DFT (r2SCAN) run on Zr₆IrPt (#139) finished: heat of formation = -0.52 eV/atom
DFT (PBEsol) run on Sc4O (Pm-3m) finished: heat of formation = -1.17 eV/atom
PET-MAD-S 1.6 (machine-learned potential) run on Cd₅Be₃Se₆Te₂ (#160) finished: heat of formation = -0.62 eV/atom
BEEF-vdW run on ordered Sr₀.₂₅Ca₀.₇₅Ag₂Al₂ (#107) (remark: doubtful: it includes the strain energy of another functional's geometry) finished: heat of formation = -0.18 eV/atom
DFT (r2SCAN) run on ScₓMg₁₋ₓS (x = 0.733) (#225), random solid solution finished: heat of formation = -1.96 eV/atom
DFT-LDA run on ZrTi₂ (#191) finished: heat of formation = 0.05 eV/atom
DFT (r2SCAN) run on MgNiRh₄Al₂ (#123) finished: heat of formation = -0.74 eV/atom
DFT (r2SCAN) run on In₃SbSeS (#63) finished: heat of formation = -0.43 eV/atom
r2SCAN+rVV10 run on C₁₄H₁₂Br₂CdN₄S₂ (#2) finished: heat of formation = -0.07 eV/atom
r2SCAN+rVV10 run on WMo3S8 (P-6m2) finished: heat of formation = -0.97 eV/atom
r2SCAN+rVV10 run on TeSO₅ (#2) finished: heat of formation = -1.26 eV/atom
SevenNet-l3i5 (machine-learned potential) run on PdNi (#156) finished: heat of formation = 0.09 eV/atom
PET-OMat-S (machine-learned potential) run on Mg2Pd2Al (Immm) finished: heat of formation = -0.65 eV/atom
r2SCAN+SOC run on Cu₂CdZrTe₄ (#39) finished: heat of formation = -0.38 eV/atom
r2SCAN+rVV10 run on Pb₃I₄Br₂ (#166) finished: heat of formation = -0.82 eV/atom
r2SCAN+D3 run on C12A7 (#82) finished: heat of formation = -3.32 eV/atom [lab value: Ca12Al14O33 (I-43d): formation enthalpy = -19414 kJ/mol (298 K)]